formula & symmetry & functional & result \\
\hline
ScAgIn & #194 & DFT-r2SCAN & μ_0M 0.075 T; spin polarization ratio at the Fermi level 41 % \\
Np₆PuO₁₂ & #148 & DFT-r2SCAN & μ_0M 1.04 T; spin polarization ratio at the Fermi level 100 % \\
Ti₄MnSb₂ & #140 & DFT-r2SCAN & μ_0M 0.080 T; spin polarization ratio at the Fermi level 52 % \\
PbNbF₆ & #12 & DFT-r2SCAN & μ_0M 0.074 T \\
Na₄CrV₃O₈ & #12 & r2SCAN+U & μ_0M 0.070 T \\
Pd₃Pt₁₂Cu & #123 & DFT-r2SCAN & μ_0M 0.089 T; spin polarization ratio at the Fermi level -13 % \\
Tl₃Ce₂ScS₆ & #12 & r2SCAN+rVV10 & μ_0M 0.074 T \\
PaHBrCl & #160 & r2SCAN+rVV10 & μ_0M 0.26 T; spin polarization ratio at the Fermi level 100 % \\
Ca₃MnBr₂Cl₆ & #12 & r2SCAN+U+rVV10 & μ_0M 0.18 T \\
C₁₂H₁₂Br₂CuN₂ & #15 & r2SCAN+rVV10 & μ_0M 0.039 T \\
PtCrTiO₆ & #102 & DFT-r2SCAN & μ_0M 0.25 T; spin polarization ratio at the Fermi level 100 % \\
Pt₂VSe₆ & #11 & r2SCAN+rVV10 & μ_0M 0.062 T; spin polarization ratio at the Fermi level 47 % \\